L12 NbRh$_{3}$ by BLYP (remark: doubtful: it includes the strain energy of another functional's geometry) => enthalpy of formation -0.4 eV/atom
ordered Mg$_{0.5}$Zn$_{0.5}$O [P3m1] by DFT-PBEsol => lowest zone-center optical phonon frequency (negative if imaginary) 131.1 cm^-1, direction-averaged lattice contribution to the thermal conductivity at 300 K 41.33 W/(m K), lattice thermal conductivity perpendicular to the c axis at 300 K 45.78 W/(m K), c-axis component of the lattice thermal conductivity tensor at 300 K 32.43 W/(m K), average κ$_{L}$ at 300 K (isotopically pure) 45.00 W/(m K)